DFT-r2SCAN run on La2PdAu (P21/m) finished: bulk elastic modulus = 70 GPa
DFT-r2SCAN run on monoclinic Ag₂Ga₂Te₃S (C2) finished: direction-averaged hole mass m_h (harmonic mean) = 0.226 m_e, ΔE_mix vs. I-42d AgGaS₂ and I-42d AgGaTe₂ = 21.62 meV per atom
DFT-r2SCAN run on Ti3AgZn4 (Pmmm) finished: G = 36.5 GPa, E-modulus = 98.7 GPa, Poisson ratio = 0.35, ρ = 6.88 g/cm³, modulus of hydrostatic compression = 111 GPa, A^U = 18
DFT-r2SCAN run on orthorhombic RhZnGa intermetallic (Pmmm) finished: G = 58.7 GPa, E-modulus = 153 GPa, Poisson ratio = 0.31, ρ = 7.91 g/cm³, modulus of hydrostatic compression = 129 GPa, A^U = 2.0